Calculated properties

compound; space group; functional; remark; result
monoclinic ordered Sn0.5Si0.5O2; P2; PBE+D3(BJ); -; "conventional cell volume (18 atoms) 248.1 Å³; volume per atom 13.79 Å³"
WO2; P63/mmc; PET-MAD-S 1.6+D3(BJ) (machine-learned potential); -; "unit cell volume 70.60 Å³; number of formula units Z 2"
PNO4; P21; r2SCAN+rVV10; -; "volume of the conventional unit cell (12 atoms) 157.1 Å³; volume per atom 13.09 Å³"
Mg4Cu3AgSb4; P-43m; r2SCAN; -; "conventional cell volume (12 atoms) 246.4 Å³; volume per atom 20.53 Å³"
orthorhombic Rb2GeBr4; Pnma; r2SCAN; -; "unit cell volume 1026 Å³; number of atoms in the cell 28"
GdRu4Sb12; Im-3; PBE+U; -; unit cell volume (34 atoms) 824.8 Å³
ureyite (NaCrSi2O6); -; AM05; -; conventional cell volume (Z = 4) 424.0 Å³
cubic barium niobium molybdenum oxide (Ba2NbMoO6); Fm-3m; r2SCAN; "not the ground state; doubtful"; "volume of the unit cell 553.3 Å³; number of formula units Z 4; volume per atom 13.83 Å³"
Ag2CdI4; I-42m; vdW-DF-cx; -; conventional cell volume (14 atoms) 490.0 Å³
B1 GaN; -; PBE; -; volume of the conventional unit cell (8 atoms) 78.03 Å³
hexagonal intermetallic Zr2Pb; P63/mmc; r2SCAN; -; "cell volume 137.2 Å³; number of atoms in the cell 6"
monoclinic C12H12CoN4O4; C2/c; r2SCAN+rVV10; -; volume of the unit cell (Z = 4) 1251 Å³
GaAlN2; R3m; MACE-MPA-0 (machine-learned potential); -; "cell volume V (hexagonal axes) 133.9 Å³; number of formula units Z 3"
tetragonal zirconium aluminum germanide (ZrAl2Ge); I4/mmm; LDA; -; "unit cell volume 133.9 Å³; number of formula units Z 2"
La4Tl2O; I4/mmm; r2SCAN+D3(BJ)-ATM; -; "cell volume V 416.4 Å³; number of formula units Z 2"
monoclinic rubidium chromium selenide (Rb2CrSe3); C2/c; r2SCAN; -; cell volume V (Z = 4) 757.4 Å³